Simulation summary

compound; space group; case; theory; remark; result; experiment
BiK3O3; #217; -; DFT (r2SCAN); -; "potassium 3p occupation number per atom 6.0; barycentre of the filled part of the K 3p band referenced to the valence band edge E_v -12.40 eV; bismuth 6s occupation number per atom 1.5; barycentre of the filled part of the Bi 6s band referenced to the valence band edge E_v -8.18 eV; bismuth 6p occupation number per atom 1.8; barycentre of the filled part of the Bi 6p band referenced to the valence band edge E_v -2.38 eV"; -
CuNi; #194; -; DFT (r2SCAN); -; "principal EFG component V_zz at the Ni site -4.83 ×10²¹ V/m²; Ni quadrupolar asymmetry parameter η_Q 0.00; magnitude of C_Q(Ni) 18.9 MHz; highest-frequency Ni NQR line 9.45 MHz; principal EFG component V_zz at the Cu site -0.62 ×10²¹ V/m²; Cu quadrupolar asymmetry parameter η_Q 0.00"; -
AgTe2Y; #113; yttrium self-interstitial (Y(i)); r2SCAN+rVV10 with HSE06 band edges; further charges may be stable; "number of unpaired electrons (q = +3) 0.00; number of unpaired electrons (q = +2) 1"; -
Ag15ZnIn4; P4/mmm; -; DFT (r2SCAN); -; "Drude plasma energy ħΩ_p 7.63 eV; r.m.s. Fermi speed 11.8 ×10⁵ m/s; ρλ 10.5 ×10⁻¹⁶ Ω m²; lowest Drude plasma frequency 7.17 eV; Drude plasma energy (maximum over directions) 7.84 eV; product of resistivity and electron mean free path along the most favourable axis 9.90 ×10⁻¹⁶ Ω m²"; -
O13V6(100) surface; #12; terminated by half a plane of O over O and V; DFT (r2SCAN); -; on-site magnetic moment μ of the outermost V atoms 0.71 Bohr magnetons; -
AgI4Li3; #7; -; MACE-MPA-0 (machine-learned potential); -; "polycrystalline shear modulus in the Voigt-Reuss-Hill approximation 4.42 GPa; aggregate Young's modulus Y (VRH) 12.09 GPa; highest zone-center phonon frequency of the computed cell 275.1 cm-1; configurational energy (I-42m ordering taken as zero) 0.042 meV/atom; Voigt-Reuss-Hill Poisson ratio ν_VRH 0.368; polycrystalline P-wave velocity 2.354 km/s"; -
Al2Cr3Ti(10-14) surface; #164; -; DFT (r2SCAN); -; surface energy per unit area 1.9 J m⁻²; -
BaO3Sn2; #15; substitutional indium impurity at the tin site (In(Sn)); r2SCAN with HSE06 band edges; -; "zero-phonon transition energy for electron capture by the q = 0 defect 1.10 eV; Franck–Condon shift for electron capture at charge 0 0.41 eV; mean phonon energy ħω for electron capture at q = 0 42 meV; lower bound on the Huang–Rhys factor S for electron capture in charge state 0 9.7; classical barrier height E_b for radiationless electron capture at defect charge 0 0.30 eV; peak emission energy E_em for electron capture at charge 0 (if radiative) 0.69 eV"; -
Sc3In3AlGaN8; P2/m; -; DFT (r2SCAN); -; "highest zone-center phonon frequency of the computed cell 661.1 cm-1; ΔE_mix vs. P2/m Sc3In3Ga2N8 and P2/m Sc3In3Al2N8 0.051 meV/atom"; -
N3NbTa2; #194; substitutional antimony impurity at the tantalum site (Sb(Ta)), on 1 of 16 sublattice sites; SevenNet-l3i5 (machine-learned potential); -; energy of substitution 4.3 eV; -
Ca4Cd2SbAsBi2; Cm; on the lattice of Ca4Zn2SbAsBi2; PET-MAD-S 1.6 (machine-learned potential); -; wavenumber of the lowest-lying optical phonon at the Brillouin zone centre (negative if imaginary) 44.44 cm-1; -
In2O3; #60; -; r2SCAN+rVV10; -; "crystallographic density D_x 7.53 g/cc; E_hull (compound itself excluded from the hull) 29 meV/atom; E_coh 4.62 eV per atom"; "In2O3 (Ia-3): cohesive energy = 4.49 eV per atom; In2O3 (bcc, Ia-3): density = 7.18 g/cm³"
Ge5SeTe4; #139; -; HSE06 + spin-orbit coupling; -; "Seebeck coefficient S of the undoped material at 600 K 180 uV/K; Seebeck coefficient S of the undoped material at 900 K 122 uV/K"; -
a-Te-As-Ge (39 at.% As and 6 at.% Ge, balance Te); -; -; r2SCAN+rVV10; "a learned potential made the glass; this method failed its lab check; its conductivities tend to be low"; "AF thermal conductivity at 300 K 0.130 W/m·K; thermal diffusivity at 300 K 0.105 mm²/s"; -
4H-SZn; -; uniaxial strain ∥ [11-20]: +2.4%, transverse dimensions constant; vdW-DF3-opt2; -; "strain energy per atom 3.131 meV/atom; uniaxial tensile stress (negative in compression) 2.781 GPa"; -
Hf2NZn; #63; -; PET-OMat-S (machine-learned potential); -; wavenumber of the lowest-lying optical phonon at the Brillouin zone centre (negative if imaginary) 85.74 cm-1; -
Li6STe2; #139; -; DFT (r2SCAN); -; "principal EFG component V_zz at the Te site 5.63 ×10²¹ V/m²; Te quadrupolar asymmetry parameter η_Q 0.00; principal EFG component V_zz at the S site -2.36 ×10²¹ V/m²; S quadrupolar asymmetry parameter η_Q 0.00; magnitude of C_Q(S) 3.96 MHz; highest-frequency S NQR line 1.98 MHz"; -
Au5Mn; #65; -; PET-OMat-S (machine-learned potential); -; wavenumber of the lowest-lying optical phonon at the Brillouin zone centre (negative if imaginary) 56.35 cm-1; -
Ge3Si; #11; (001)-plane biaxial strain: +2%, cell clamped out of plane; DFT (r2SCAN); -; wavenumber of the lowest-lying optical phonon at the Brillouin zone centre (negative if imaginary) 68.83 cm-1; -
AmCuSe2; #156; -; DFT (r2SCAN); -; "ρλ figure of merit along the worst transport axis 34.8 ×10⁻¹⁶ Ω m²; transport spin polarization P_t 100 %"; -
MgHfZrPd; P4mm; Ta substituting for Hf, 1 in 8; r2SCAN+SOC; -; DOS within ~0.4 eV of E_F 0.551 states/eV per atom; -
AuCs3F2; #26; -; r2SCAN+rVV10; -; "m_h* along a 0.39 m_e; hole effective mass along the c axis 5.7 m_e; effective mass of holes in the b direction 21 m_e"; -
MoO12Se3Y2; #2; oxygen self-interstitial (O(i)); r2SCAN with HSE06 band edges; further charges may be stable; "(0/2−) level relative to the valence band maximum 2.51 eV; (0/2−) level's depth below the conduction band minimum 1.67 eV"; -
V2MoO8; C2/m; -; DFT (r2SCAN); -; "ratio of bulk modulus to shear modulus 2.10; speed of sound (longitudinal) 8.38 km/s; shear wave velocity 4.52 km/s; Debye velocity 5.05 km/s; T_Debye 648 K; minimal lattice thermal conductivity (k_min) 1.8 W/m·K"; -
Y3HfZr2N6; C2/m; -; DFT (r2SCAN); -; "principal EFG component V_zz at the Hf site 1.91 ×10²¹ V/m²; Hf quadrupolar asymmetry parameter η_Q 0.07; magnitude of C_Q(Hf) 156 MHz; highest-frequency Hf NQR line 33.4 MHz; principal EFG component V_zz at the Zr site 1.23 ×10²¹ V/m²; Zr quadrupolar asymmetry parameter η_Q 0.01"; -
MgSe3Zn2; #9; -; DFT (r2SCAN); -; energy spacing of the two uppermost valence bands 0.00 eV; -
Co(111) surface; #225; -; DFT (r2SCAN); -; surface energy per unit area 2.4 J m⁻²; Co (Fm-3m): mean surface energy = 2.282 J/m² (high temperature, near melting point)
Li2RbSb2Sc; #164; -; r2SCAN+rVV10; -; "energy above the ground-state hull 37 meV/atom; E_coh 3.13 eV per atom; crystallographic density D_x 4.03 g/cc; formation enthalpy with spin-orbit coupling -0.819 eV per atom"; -
BeMgS4Zn2; #160; -; hybrid DFT (HSE06); -; theoretical bandgap 3.9 eV; -
NiRu2Ti; #119; -; DFT (r2SCAN); -; "crystallographic density D_x 9.682 g/cc; mean nearest-neighbour distance 2.654 angstrom; unit-cell parameter a 3.759 angstrom; cell parameter along the c axis 7.496 angstrom; average Ru-site bond length (12 nearest neighbors) 2.655 angstrom"; -
Sr5Mo2N7; P-1; -; r2SCAN with the gap of HSE06, with independent particles; -; "largest principal refractive index in the long-wavelength limit 2.45; effective single-oscillator energy 5.5 eV"; -
AgCuFr2O3S; #8; -; hybrid DFT (HSE06); -; "crystallographic density D_x 5.083 g/cc; mean nearest-neighbour distance 2.184 angstrom; unit-cell parameter a 12.54 angstrom; b-axis length 6.115 angstrom; cell parameter along the c axis 5.953 angstrom; β (conventional cell) 93.78 degrees"; -